Fe2VB4 in #71 by r²SCAN -> unit cell volume (14 atoms) 111.6 Å³
NiIrMo2 in #139 by PBEsol -> unit cell volume 109.5 Å³, number of atoms in the cell 8
PdAg3Co10 in #6 by EAM (force field) -> unit cell volume 180.5 Å³, number of atoms in the cell 14
Hg3AsS4Br in #186 by BEEF-vdW -> unit cell volume 513.5 Å³, number of formula units Z 2, volume per atom 28.53 Å³
ThNa2As2 in #164 by PBEsol -> unit cell volume (Z = 1) 129.3 Å³
Al2Cu3FeHf2 in #156 by r²SCAN -> unit cell volume (8 atoms) 119.9 Å³, volume per atom 14.99 Å³
NiVEuAs2 in #119 by PBEsol+U -> unit cell volume 184.2 Å³, number of formula units Z 2
Ga2BPAs2 in Imm2 by PET-OMAD-S (machine-learned potential) -> unit cell volume 219.9 Å³, number of formula units Z 2
LaH(CN2) in #63 by r²SCAN+rVV10 -> unit cell volume (Z = 4) 262.6 Å³, volume per atom 13.13 Å³
NbS2 in #187 by rev-vdW-DF2 -> unit cell volume (3 atoms) 62.04 Å³
FeRuBi2O6 in #12 by r²SCAN -> unit cell volume 253.9 Å³, number of atoms in the cell 20
TaZr2UN4 in #156 by r²SCAN -> unit cell volume 98.08 Å³, number of atoms in the cell 8